Ga3AlAs4 (space group P-4m2) by r²SCAN => unit cell volume 182.3 Å³, number of atoms in the cell 8
Ba$_{2}$Cu$_{2}$Cd$_{2}$Te$_{5}$ (space group C2/m, monoclinic) by GGA-PBEsol => unit cell volume 664.8 Å³, number of atoms in the cell 22, volume per atom 30.22 Å³
Y$_{3}$Co$_{2}$Ni (space group P4/mmm, tetragonal) by r²SCAN => unit cell volume (6 atoms) 116.0 Å³, volume per atom 19.33 Å³
Cs$_{2}$SnCl$_{5}$I (space group I4mm, tetragonal) by r2SCAN+D3(BJ) => unit cell volume 604.4 Å³, number of atoms in the cell 18
Mg2Hg2STe3 (space group P3m1) by GGA-PBEsol => unit cell volume 251.1 Å³, number of atoms in the cell 8, volume per atom 31.38 Å³
ordered Sn$_{0.25}$Si$_{0.25}$Ge$_{0.5}$ (space group P$\bar{4}$m2, tetragonal) by PET-OMAD-S (machine-learned potential) => unit cell volume (4 atoms) 98.53 Å³
NbVO$_{4}$ (space group P2$_{1}$2$_{1}$2$_{1}$, orthorhombic) by HSE06+D3 => unit cell volume (24 atoms) 269.0 Å³
CaLaCo4B4 (space group P4/mmm) by r2SCAN+rVV10 => unit cell volume (10 atoms) 126.4 Å³